First-principles data

| Crystal | Symmetry | Theory | ρph(300 K) along the best-conducting direction (r2SCAN) [μΩ cm] | Resistivity ratio of the least conductive to the most conductive direction at the r2SCAN level | ρph(77 K) from Ziman's formula with r2SCAN [μΩ cm] | Phonon-limited (1/ρ)(dρ/dT) at room temperature from r2SCAN [% per K] | Drude relaxation time at room temperature (r2SCAN) [fs] | Plasma energy ħω_p (r2SCAN) [eV] |
|---|---|---|---|---|---|---|---|---|
| monoclinic intermetallic W2ReRh3 | P2/c, monoclinic | r²SCAN | 12.45 | 1.28 | 2.02 | 0.365 | 12.1 | 5.34 |
| trigonal Sc3Mg7N2 (scandium magnesium nitride) | P-3m1, trigonal | r²SCAN | 10.86 | 5.61 | 1.66 | 0.397 | 17.0 | 4.39 |